Formula; Symmetry; Functional; Result
monoclinic GaAlO3; C2/m; a calculation of effective masses (r2SCAN on HSE06's structure, without spin-orbit coupling); "mean hole mass 3.53 mₑ; density-of-states mass of the electrons 0.35 mₑ; electron mass in the lightest direction 0.32 mₑ; electron mass in the heaviest direction 0.38 mₑ; electrons' distance to the next band at their edge 2.32 eV; density-of-states mass of the holes 4.79 mₑ"
Cd3In2Te5Cl2; Pmma; r2SCAN+rVV10, averaged at 300 K; mean hole mass 0.54 mₑ